C3Mn2Y2 [#12] by r²SCAN + SOC → orbital magnetic moment of manganese with spins along [0.26 0 1] -0.003 μB, Mn orbital moment for magnetization along the b axis 0.000 μB
BiMgZn4 [#216] by r2SCAN meta-GGA → E_f 0.08 eV/atom
C7Mn2Y5 [#65] by r2SCAN meta-GGA → volume dependence of the magnetic moment, ∂ln m/∂ln V 1.81, B 106 GPa
HfPd [Pnma] by r2SCAN meta-GGA → K0 156 GPa
Zn0.5Co0.5TiO3 [#148], randomly mixed alloy by r²SCAN+U → mean nearest-neighbour Co–O distance 2.12 Å, mean nearest-neighbour Zn–O distance 2.13 Å
Mg5SrZn2 [#71] by r2SCAN meta-GGA → L* 88, CIE 1976 a* coordinate 1, b* (CIELAB color) -1, C* (CIELAB color) 1
Co2Ga3Ir [#123] by r2SCAN meta-GGA → electronic density of states N(EF) with SO coupling 0.25 per eV per atom
Ge3SiTi2 [#20] by r2SCAN meta-GGA → TCR at 300 K 0.39 % per K, electrical resistivity at 77 K 1.5 uOhm cm, electrical resistivity ρ at 300 K of a 8 nm wire oriented along the most favourable of the three axes 27 uOhm cm, current-weighted MFP at 300 K 11 nm, Drude relaxation time at 300 K 14 fs, electronic contribution to the thermal conductivity at 300 K (Wiedemann–Franz law) 53 W/(m·K)
C30H36N2O2 [#2] by r²SCAN+rVV10 → theoretical minimum direct band gap 2.73 eV
D022 Ni3Ta [#139] by r2SCAN meta-GGA → electrical resistivity at 300 K 9.6 uOhm cm
Au4CaCd2 [#139], (100) slab, 3.5 Å film by v2-sregTM → theoretical band-gap energy 0.00 eV
CoLa3O6S3W [#176] by r2SCAN meta-GGA → theoretical minimum direct band gap 1.35 eV, theoretical band gap with SOC 1.27 eV
AlIn3P4 [#215], Al-site Mg by HSE06 hybrid DFT → acceptor ionization energy (0/-1) 0.08 eV, (0/-1) CTL below the CBM 1.92 eV
Br6Li2Mn [#148] by r²SCAN+U+rVV10 → magnetization M 0.33 μB/atom
CsF6Ga3O6Se2 [#186], at 300 K by r2SCAN meta-GGA → κL along a 3.0 W/(m·K), κ_lat (b axis) 3.0 W/(m·K), c-axis phonon thermal conductivity kph 1.2 W/(m·K)
Ca3PdP2 [Pnma] by HSE06 hybrid DFT → theoretical band-gap energy 0.71 eV
Co3GeSc2 [#194] by r2SCAN meta-GGA → dNN(Co–Co) 2.36 Å, closest Co–Ge contact distance 2.53 Å, closest Sc–Co contact distance 2.88 Å
O7Si2V2 [#2], at 300 K by r²SCAN+U → lattice contribution to the thermal conductivity along a within one grain of size 100 nm 5.2 W/(m·K), lattice thermal conductivity κL of an individual 100 nm crystallite along the b axis 5.2 W/(m·K), κL along c in a single 100 nm grain 4.9 W/(m·K)
I4In2KTl [#10] by r²SCAN+rVV10 shifted to the HSE06 gap → refractive index extrapolated to infinite wavelength 2.32, high-frequency relative permittivity 5.39, real refractive index (589 nm) 2.55, birefringence in the long-wavelength limit 0.002, refractive-index anisotropy at 589 nm 0.008, direct optical absorption onset E_onset at 1 μm⁻¹ 2.42 eV
Ta4WRu3 [I4/mmm] by r2SCAN meta-GGA → single-crystal elastic constant C11 406 GPa, single-crystal elastic constant C12 200 GPa, single-crystal elastic constant C13 192 GPa, single-crystal elastic constant C33 422 GPa, single-crystal elastic constant C44 105 GPa, single-crystal elastic constant C66 87.8 GPa
amorphous Si53Mg47 oxide by r²SCAN+rVV10 (remark: a learned potential made the glass) → ρ 2.709 g/cc, modulus of elasticity 93.637 GPa, mean coordination of the cations 4.391, average bond length d_avg 1.833 Å, ΔEf -2.984 eV/atom
CaPtSn [#62], (100) slab, Ca termination above Sn by r2SCAN meta-GGA → outward relaxation of surface Ca atoms relative to the slab center -0.27 Å
Br2O5Sb4 [#14], electron carriers by HSE06 + SOC → (S²σ/τ)_max at T = 300 K 4.8 ×10¹⁰ W/(m K² s), (S²σ/τ)_max at T = 600 K 17 ×10¹⁰ W/(m K² s), (S²σ/τ)_max at T = 900 K 28 ×10¹⁰ W/(m K² s)
AsLa3O3 [#12], at 600 K by r2SCAN meta-GGA → third- to second-order force ratio F3/F2 in percent at classical thermal displacements 22, four-phonon percentage of the total scattering rate of heat-carrying phonons 13, coherence contribution to lattice thermal conductivity in percent 24
Pd6Ge2As [P-62m], (10-10) surface, 17.8 Å film by rMS-RPBEl → DOS within ~0.2 eV of EF 0.241 states/eV per atom
C3N6Y2 [#167], vacant N site by DD-RSH-CAM → (+1/0) CTL above the VBM 5.00 eV, donor ionization energy (+1/0) 1.74 eV, acceptor ionization energy (0/-1) 5.56 eV, (0/-1) CTL below the CBM 1.18 eV, (-1/-2) CTL above the VBM 6.14 eV, (-1/-2) CTL below the CBM 0.61 eV
GaPt5Ti [#123], (100) slab, half a plane of TiPt2 termination above Pt3Ga by r2SCAN meta-GGA → outward relaxation of surface Ti atoms relative to the slab center -0.35 Å, outward relaxation of surface Pt atoms relative to the slab center 0.03 Å
CCoInSc2 [#123] by r2SCAN meta-GGA → abs(CQ) for Co 96.9 MHz, highest ν_NQR(Co) 20.8 MHz, electric field gradient Vzz at In -5.73 ×10²¹ V/m², asymmetry parameter of the electric field gradient at In 0.87, abs(CQ) for In 107 MHz, highest ν_NQR(In) 16.7 MHz
InNiSe2 [#9] by r2SCAN meta-GGA → single-crystal elastic constant C11 92.6 GPa, single-crystal elastic constant C12 36.7 GPa, single-crystal elastic constant C13 48.6 GPa, single-crystal elastic constant C22 87.4 GPa, single-crystal elastic constant C23 50.9 GPa, single-crystal elastic constant C33 71.7 GPa
BaTiF6(11-20)/Bi2Se3(0001) heterojunction by r²SCAN+rVV10 with HSE06 band edges → valence band offset Ev(BaTiF6) − Ev(Bi2Se3) -4.68 eV
Co4Si7 [#166], (01-15) slab, no spin by r2SCAN meta-GGA → electron work function 4.99 eV
GaAl3SbPAs2 [Imm2], Imm2 order with 100% unlike pairs by DFT (PBEsol) → hole effective mass (harmonic mean over directions) 0.203 m₀, Hill shear modulus 38.25 GPa, aggregate Young's modulus Y (VRH) 96.83 GPa, highest Γ-point phonon frequency of the simulation cell 383.9 1/cm, total-energy difference E − E(ordered Amm2) 8.643 meV/atom, Poisson's ratio from the Hill-averaged bulk and shear moduli 0.266